Calculated properties

Task: estimate the DD-RSH-CAM result for a substitutional tungsten impurity at the carbon site in 4H-silicon carbide (on the 2b lattice site, (x, y, z) = (1/3, 2/3, 0.44)) (remark: further charges may be stable).
Answer: emission width at 300 K (hole capture at charge 0) 0.35 eV

Task: estimate the r2SCAN with HSE06 band edges result for a substitutional carbon impurity at the oxygen site in boron suboxide (R-3m) (remark: further charges may be stable).
Answer: emission width at 300 K (hole capture at charge -1) 0.29 eV

Q: What does r2SCAN with HSE06 band edges give for Sn on Lu's site in Lu2Sn2O7 (Fd-3m)?
A: The emission width at 300 K (hole capture at charge -1) is 0.63 eV.

Q: What does r2SCAN with HSE06 band edges give for the fluorine self-interstitial in α-yttrium fluorosulfide?
A: The emission width at 300 K (hole capture at charge -1) is 0.50 eV.

Q: What does r2SCAN with HSE06 band edges give for the tungsten interstitial in Si2(CN2)N2 (Aea2) (remark: further charges may be stable)?
A: The emission width at 300 K (electron capture at charge +1) is 0.74 eV.

Task: estimate the r2SCAN+rVV10 with HSE06 band edges result for Mn on Al's site in K3Al2As3 (P21/m).
Answer: emission width at 300 K (electron capture at charge 0) 0.32 eV

Q: What does HSE06 give for a substitutional chlorine impurity at the oxygen site in ferroelectric lithium niobate (R3c) (remark: further charges may be stable)?
A: The emission width at 300 K (hole capture at charge 0) is 0.66 eV.

Task: estimate the r2SCAN with HSE06 band edges result for F on O's site in AlTaO4 (Pbcn) (site 8d at 0.23 0.19 0.08) (remark: further charges may be stable).
Answer: emission width at 300 K (hole capture at charge 0) 0.69 eV